Calculated properties

formula & space group & theory & result \\
\hline
C28H24Co2N6O12 & P-1 & r2SCAN+rVV10 & number of 2p electrons per carbon atom in filled states 2.5; DOS-weighted average of E − E_VBM over occupied C 2p states -5.73 eV; number of 2p electrons per oxygen atom in filled states 4.8; DOS-weighted average of E − E_VBM over occupied O 2p states -4.11 eV \\
GdMn3V4O12 & R-3 & r2SCAN+U & number of 3d electrons per vanadium atom in filled states 3.1; DOS-weighted average of E − E_VBM over occupied V 3d states -2.93 eV; number of 2p electrons per oxygen atom in filled states 5.0; DOS-weighted average of E − E_VBM over occupied O 2p states -4.71 eV \\
TiCu3Zn4 & P4/mmm & DFT (r2SCAN) & number of 3d electrons per titanium atom in filled states 3.4; centre of gravity of the occupied Ti 3d states with respect to the Fermi energy -1.41 eV; number of 3d electrons per copper atom in filled states 9.8; centre of gravity of the occupied Cu 3d states with respect to the Fermi energy -3.26 eV; number of 3d electrons per zinc atom in filled states 10; centre of gravity of the occupied Zn 3d states with respect to the Fermi energy -7.53 eV \\
Ba2Pt2Sn & C2/c & DFT (r2SCAN) & number of 5p electrons per tin atom in filled states 3.3; centre of gravity of the occupied Sn 5p states with respect to the Fermi energy -2.61 eV \\
Ca3AuAl3 & C2/m & DFT (r2SCAN) & number of 5d electrons per gold atom in filled states 9.7; centre of gravity of the occupied Au 5d states with respect to the Fermi energy -5.22 eV; number of 3p electrons per aluminum atom in filled states 2.9; centre of gravity of the occupied Al 3p states with respect to the Fermi energy -1.82 eV \\
Tl2B12H12 & Fm-3 & DFT (r2SCAN) & number of 6s electrons per thallium atom in filled states 1.9; DOS-weighted average of E − E_VBM over occupied Tl 6s states -2.55 eV; number of 6p electrons per thallium atom in filled states 0.4; DOS-weighted average of E − E_VBM over occupied Tl 6p states -3.28 eV; number of 2p electrons per boron atom in filled states 2.4; DOS-weighted average of E − E_VBM over occupied B 2p states -2.77 eV \\
BaSi(PO4)2 & R-3m & DFT (r2SCAN) & number of 2p electrons per oxygen atom in filled states 5.1; DOS-weighted average of E − E_VBM over occupied O 2p states -3.19 eV \\
La6RhZn5 & Immm & DFT (r2SCAN) & number of 3d electrons per zinc atom in filled states 9.9; centre of gravity of the occupied Zn 3d states with respect to the Fermi energy -7.19 eV \\
CsRbCa2As2 & P4mm & r2SCAN+rVV10 & number of 5p electrons per cesium atom in filled states 6.0; DOS-weighted average of E − E_VBM over occupied Cs 5p states -9.11 eV; number of 4p electrons per rubidium atom in filled states 6.0; DOS-weighted average of E − E_VBM over occupied Rb 4p states -11.91 eV; number of 4s electrons per arsenic atom in filled states 1.8; DOS-weighted average of E − E_VBM over occupied As 4s states -8.69 eV \\
AgAu7Ga3 & C2/m & DFT (r2SCAN) & number of 4p electrons per gallium atom in filled states 2.3; centre of gravity of the occupied Ga 4p states with respect to the Fermi energy -4.13 eV \\
CaPd3As2 & C2/m & DFT (r2SCAN) & number of 4d electrons per palladium atom in filled states 9.3; centre of gravity of the occupied Pd 4d states with respect to the Fermi energy -3.32 eV; number of 4s electrons per arsenic atom in filled states 1.7; centre of gravity of the occupied As 4s states with respect to the Fermi energy -11.70 eV; number of 4p electrons per arsenic atom in filled states 3.8; centre of gravity of the occupied As 4p states with respect to the Fermi energy -3.94 eV \\
double perovskite Cs2AgAsBr6 & - & r2SCAN+rVV10 & number of 4p electrons per arsenic atom in filled states 2.4; number of 4p electrons per bromine atom in filled states 5.5; DOS-weighted average of E − E_VBM over occupied Br 4p states -2.47 eV \\
NbW2 & Fmmm & DFT (r2SCAN) & number of 4d electrons per niobium atom in filled states 4.3; centre of gravity of the occupied Nb 4d states with respect to the Fermi energy -2.09 eV; number of 5d electrons per tungsten atom in filled states 4.9; centre of gravity of the occupied W 5d states with respect to the Fermi energy -2.62 eV \\
Sr2Rh3Sb4 & Fmmm & DFT (r2SCAN) & number of 4d electrons per rhodium atom in filled states 8.5; centre of gravity of the occupied Rh 4d states with respect to the Fermi energy -2.59 eV; number of 5s electrons per antimony atom in filled states 1.7; centre of gravity of the occupied Sb 5s states with respect to the Fermi energy -9.57 eV; number of 5p electrons per antimony atom in filled states 3.6; centre of gravity of the occupied Sb 5p states with respect to the Fermi energy -3.21 eV \\
YAgAu6 & C2/m & DFT (r2SCAN) & number of 4d electrons per yttrium atom in filled states 2.2; centre of gravity of the occupied Y 4d states with respect to the Fermi energy -3.43 eV; number of 4d electrons per silver atom in filled states 9.9; centre of gravity of the occupied Ag 4d states with respect to the Fermi energy -4.51 eV; number of 5d electrons per gold atom in filled states 9.7; centre of gravity of the occupied Au 5d states with respect to the Fermi energy -4.48 eV \\
Ti12PdIn3 & P4/mmm & DFT (r2SCAN) & number of 3d electrons per titanium atom in filled states 2.9; centre of gravity of the occupied Ti 3d states with respect to the Fermi energy -1.35 eV; number of 4d electrons per palladium atom in filled states 9.2; centre of gravity of the occupied Pd 4d states with respect to the Fermi energy -3.77 eV; number of 5s electrons per indium atom in filled states 1.2; centre of gravity of the occupied In 5s states with respect to the Fermi energy -6.37 eV \\
Y3ScZn4 & R-3m & DFT (r2SCAN) & number of 4d electrons per yttrium atom in filled states 2.6; centre of gravity of the occupied Y 4d states with respect to the Fermi energy -1.78 eV; number of 3d electrons per scandium atom in filled states 1.9; centre of gravity of the occupied Sc 3d states with respect to the Fermi energy -1.42 eV; number of 3d electrons per zinc atom in filled states 9.9; centre of gravity of the occupied Zn 3d states with respect to the Fermi energy -7.21 eV \\
NaPb2MnCl8 & P2/m & r2SCAN+U+rVV10 & number of 6s electrons per lead atom in filled states 1.9; centre of gravity of the occupied Pb 6s states with respect to the Fermi energy -6.19 eV; number of 6p electrons per lead atom in filled states 1.3; number of 3d electrons per manganese atom in filled states 5.1; centre of gravity of the occupied Mn 3d states with respect to the Fermi energy -3.48 eV; number of 3p electrons per chlorine atom in filled states 5.5 \\
Ta2TeSe2 & P21/m & DFT (r2SCAN) & number of 5d electrons per tantalum atom in filled states 4.1; centre of gravity of the occupied Ta 5d states with respect to the Fermi energy -2.88 eV; number of 5s electrons per tellurium atom in filled states 1.7; centre of gravity of the occupied Te 5s states with respect to the Fermi energy -12.24 eV; number of 5p electrons per tellurium atom in filled states 4.3; centre of gravity of the occupied Te 5p states with respect to the Fermi energy -3.92 eV \\
CsCu2AtCl2 & P21/m & r2SCAN+rVV10 & number of 3p electrons per chlorine atom in filled states 5.7; DOS-weighted average of E − E_VBM over occupied Cl 3p states -3.56 eV \\
Y2Mg2Co & C2/c & DFT (r2SCAN) & number of 4d electrons per yttrium atom in filled states 2.3; centre of gravity of the occupied Y 4d states with respect to the Fermi energy -1.41 eV; number of 3d electrons per cobalt atom in filled states 8.0; centre of gravity of the occupied Co 3d states with respect to the Fermi energy -1.82 eV \\
C3H16N6O2S3 & C2/c & r2SCAN+rVV10 & number of 2p electrons per nitrogen atom in filled states 4.0; DOS-weighted average of E − E_VBM over occupied N 2p states -5.86 eV; number of 3p electrons per sulfur atom in filled states 4.5; DOS-weighted average of E − E_VBM over occupied S 3p states -1.29 eV \\
Pd12AgSn3 & P4/mmm & DFT (r2SCAN) & number of 5p electrons per tin atom in filled states 2.4; centre of gravity of the occupied Sn 5p states with respect to the Fermi energy -4.23 eV \\
C8H18N4O5 & C2 & r2SCAN+rVV10 & number of 2p electrons per carbon atom in filled states 2.6; DOS-weighted average of E − E_VBM over occupied C 2p states -5.82 eV; number of 1s electrons per hydrogen atom in filled states 0.6; DOS-weighted average of E − E_VBM over occupied H 1s states -6.43 eV; number of 2p electrons per oxygen atom in filled states 4.6; DOS-weighted average of E − E_VBM over occupied O 2p states -4.05 eV \\